- Na2MnPd2O6 (space group C2/m): r2SCAN+U shifted to the HSE06 gap calculated onset above band gap 0.07 eV, onset of direct absorption at 10 per μm 1.19 eV, direct absorption at 589 nm 17 per μm, efficiency of an ideal solar cell 0.5 μm thick by direct absorption 30.4 %
- C16H18Cu4I4N6 (space group P-1, No. 2): r2SCAN+rVV10 shifted to the HSE06 gap calculated onset above band gap 0.03 eV, onset of direct absorption at 10 per μm 2.47 eV, direct absorption at 589 nm 0.82 per μm, efficiency of an ideal solar cell 0.5 μm thick by direct absorption 22.9 %
- Ca5PaN5 (space group C2/m, No. 12): r2SCAN shifted to the HSE06 gap calculated onset above band gap 0.42 eV, onset of direct absorption at 10 per μm 1.90 eV, direct absorption at 589 nm 11 per μm, efficiency of an ideal solar cell 0.5 μm thick by direct absorption 21.1 %
- BaLa2MnSe5 (space group I4/mcm, No. 140): r2SCAN+rVV10 shifted to the HSE06 gap calculated onset above band gap 0.49 eV, onset of direct absorption at 10 per μm 2.83 eV, direct absorption at 589 nm 0.79 per μm, efficiency of an ideal solar cell 0.5 μm thick by direct absorption 15.7 %
- RbIrTe2 (space group R-3m, No. 166): r2SCAN+rVV10 shifted to the HSE06 gap calculated onset above band gap 0.10 eV, onset of direct absorption at 10 per μm 1.98 eV, direct absorption at 589 nm 18 per μm, efficiency of an ideal solar cell 0.5 μm thick by direct absorption 26.9 %
- Cs5Am2S4ICl8 (space group Immm): r2SCAN+rVV10 shifted to the HSE06 gap calculated onset above band gap 0.06 eV, onset of direct absorption at 10 per μm 1.22 eV, direct absorption at 589 nm 2.6 per μm, efficiency of an ideal solar cell 0.5 μm thick by direct absorption 26.7 %
- Fr2NaAlP2 (space group Ibam): r2SCAN+rVV10 shifted to the HSE06 gap calculated onset above band gap 0.30 eV, onset of direct absorption at 10 per μm 2.60 eV, direct absorption at 589 nm 0.00 per μm, efficiency of an ideal solar cell 0.5 μm thick by direct absorption 15.3 %
- Ba3Bi2Te2S4 (space group R-3m): r2SCAN+rVV10 shifted to the HSE06 gap calculated onset above band gap 0.38 eV, onset of direct absorption at 10 per μm 2.13 eV, direct absorption at 589 nm 7.0 per μm, efficiency of an ideal solar cell 0.5 μm thick by direct absorption 23.5 %